[r²SCAN+U] Rb2ScV3F12 (space group R-3m): energy above the convex hull = 13 meV per atom, Fermi-level density of states = 0.12 per eV per atom, bare linear specific-heat coefficient γb = 5.0 mJ/(mol K²), crystal density = 3.38 g/cm³
[DFT-r2SCAN] TmSeO3Cl (space group Pnma): constant-volume heat capacity (Cv, 50 K) = 33.6 J/(mol K), constant-volume heat capacity (Cv, 100 K) = 68.4 J/(mol K), constant-volume heat capacity (Cv, 200 K) = 102.6 J/(mol K), constant-volume heat capacity (Cv, 298 K) = 120.0 J/(mol K), constant-volume heat capacity (Cv, 600 K) = 139.8 J/(mol K), constant-volume heat capacity (Cv, 1000 K) = 145.8 J/(mol K)
[r²SCAN+rVV10] a-Si0.78Zr0.22O1.106N0.596 (remark: a learned potential made the glass): phonon entropy Sph (T = 300 K) = 1.66 k_B per atom, E_ZPE = 98.9 meV per atom
[DFT-r2SCAN] Zn2CuSr3 (space group Pnma): energy above the convex hull = 20 meV per atom, cohesive energy (E_coh) = 2.18 eV atom⁻¹, Fermi-level density of states = 0.57 per eV per atom, bare linear specific-heat coefficient γb = 8.10 mJ/(mol K²), crystal density = 4.10 g/cm³
[PBEsol+DMFT] orthorhombic Mo2C: electronic specific heat coefficient = 4.149 mJ/(mol K²); vs experimental value: Sommerfeld coefficient 6.81 mJ/(mol K²) (α-Mo2C, orthorhombic, carbon ordered)
[DFT-r2SCAN] AgP2 (space group P21/c): 50 K vibrational entropy = 13.5 J/(mol K), 100 K vibrational entropy = 33.6 J/(mol K), 200 K vibrational entropy = 66.9 J/(mol K), 298 K vibrational entropy = 91.5 J/(mol K), 600 K vibrational entropy = 140.4 J/(mol K), 1000 K vibrational entropy = 177.6 J/(mol K); vs experimental value: standard entropy 91.2 J/(mol K) (298 K)
[r²SCAN+rVV10] BiIn (space group I4/m): energy above the convex hull = 71 meV per atom, cohesive energy (E_coh) = 2.57 eV atom⁻¹, Fermi-level density of states = 0.52 per eV per atom, bare linear specific-heat coefficient γb = 2.44 mJ/(mol K²), crystal density = 9.06 g/cm³, formation energy per atom including spin-orbit coupling = 0.034 eV atom⁻¹
[DFT-r2SCAN] ZnNi2Mn (space group Fm-3m): energy above the convex hull = 0.0 meV per atom, cohesive energy (E_coh) = 3.78 eV atom⁻¹, Fermi-level density of states = 0.25 per eV per atom, bare linear specific-heat coefficient γb = 2.40 mJ/(mol K²), crystal density = 8.30 g/cm³
[DFT-r2SCAN] CaScIr (space group P4/nmm): energy above the convex hull = 59 meV per atom, cohesive energy (E_coh) = 5.10 eV atom⁻¹, Fermi-level density of states = 0.33 per eV per atom, bare linear specific-heat coefficient γb = 2.31 mJ/(mol K²), crystal density = 6.59 g/cm³, formation energy per atom including spin-orbit coupling = -0.667 eV atom⁻¹
[PBEsol+DMFT] (110) AgCoY2 surface (space group P4/mmm), 4.7 Å film: electronic specific heat coefficient = 13.592 mJ/(mol K²)
[r²SCAN+rVV10, harmonic] GaCd2AgSe4 (space group Cm), element: Ag: r2SCAN first phonon gap ω_top/ω_bottom (no gap = 1) = 1.09, zero-point energy (ZPE) calculated with r2SCAN = 23.9 meV per atom, entropy of lattice vibrations at 298 K at the r2SCAN level = 345.6 J/(mol K), silver phonon band centre ωav (r2SCAN) = 75 cm^-1, silver mean force constant ⟨F⟩ calculated with r2SCAN = 54 N/m
[DFT-r2SCAN] Ce2Ti2O5S2 (space group I4/mmm): energy above the convex hull = 0.0 meV per atom, cohesive energy (E_coh) = 6.57 eV atom⁻¹, Fermi-level density of states = 0.38 per eV per atom, bare linear specific-heat coefficient γb = 9.9 mJ/(mol K²), crystal density = 4.97 g/cm³
[DFT-r2SCAN] Al4W (space group Cm): 50 K vibrational entropy = 6.5 J/(mol K), 100 K vibrational entropy = 29.5 J/(mol K), 200 K vibrational entropy = 82.0 J/(mol K), 298 K vibrational entropy = 123.0 J/(mol K), 600 K vibrational entropy = 204.5 J/(mol K), 1000 K vibrational entropy = 267.0 J/(mol K)
[DFT-r2SCAN] MgB (space group R-3m): minimum optical phonon frequency ω_min at the Γ point (imaginary modes negative) = 205.0 cm^-1, average linear CTE at 300 K = 9.087 ppm/K, in-plane (⊥ c) coefficient of linear thermal expansion at 300 K = 7.120 ppm/K, CTE ∥ c at 300 K = 13.02 ppm/K, macroscopic Grüneisen parameter at 300 K = 1.082, heat capacity at constant pressure (300 K) = 35.80 J/(mol K)
[DFT-r2SCAN] CoHoGe2 (space group Cmcm): energy above the convex hull = 15 meV per atom, Fermi-level density of states = 0.41 per eV per atom, bare linear specific-heat coefficient γb = 3.88 mJ/(mol K²), crystal density = 8.88 g/cm³
[DFT-r2SCAN] NaTl-type InLi: energy above the convex hull = 12 meV per atom, cohesive energy (E_coh) = 2.35 eV atom⁻¹, Fermi-level density of states = 0.16 per eV per atom, bare linear specific-heat coefficient γb = 0.74 mJ/(mol K²), crystal density = 5.08 g/cm³; vs experimental value: density 5.158 g/cm³ (single crystal, 293 K)